Computed values

Task: estimate the linear response in PBEsol result for LiAl7 (space group Fm-3m).
Answer: electron-phonon coupling strength 0.41